First-principles data

[r²SCAN] tetragonal LaRhPF (space group P4/nmm, no. 129): energy above hull = 28 meV/atom, cohesive energy = 5.77 eV/atom, states at Fermi level = 0.24 per eV per atom, unenhanced Sommerfeld coefficient = 2.28 mJ/(mol K²), density = 7.18 g/cm³